Calculated properties

r²SCAN predicts that orthorhombic TiV2Tc3 [Cmmm, orthorhombic] has a volume of the conventional unit cell (12 atoms) of 167.5 Å³.